Simulation summary

hybrid DFT (HSE06) predicts that Ag₅Co in P4/mmm (remark: another spin order may be lower) has a total magnetic moment per formula unit of 2.27 μB.
DFT (r2SCAN) predicts that Hf6CrAs2 in P-62m has a magnetic moment of 0.00 μB/formula unit.
PBE+U predicts that LaCo2F8 in I-42m (remark: another spin order may be lower) has a net magnetic moment of 7.00 μB/formula unit.
hybrid DFT (HSE06) predicts that Ni₂ZnLi₃Na₃O₆ in P31m (remark: another spin order may be lower) has a net moment m per formula unit of 4.00 Bohr magnetons.
DFT (r2SCAN) predicts that GaFeMn₂ in P4/mmm has a magnetic moment of 0.00 μB per formula unit.
DFT (r2SCAN) predicts that Ni₃MnHf₂ in R3̄m (remark: another spin order may be lower) has a total magnetic moment per formula unit of 3.11 μB.
DFT-PBEsol gives Ir₃Ni₅ in Cmmm a total spin moment of 0.00 μB/formula unit.
revTPSS gives CrTiN2 in I41/amd a magnetic moment of 2.13 μB per formula unit.